DFT results

GaSe monolayer/Mg(0001)
functional: r2SCAN+rVV10
unrelaxed work of adhesion: 0.218 J/m^2
interfacial spacing: 3.58 Å
contact work function: 3.89 eV
vacuum level change (sheet-covered minus bare surface): 0.0216 eV

MoSe2 monolayer/NiSi2(110)
functional: r2SCAN+rVV10
unrelaxed work of adhesion: 0.377 J/m^2
interfacial spacing: 3.312 Å
contact work function: 4.941 eV
vacuum level change (sheet-covered minus bare surface): -0.137 eV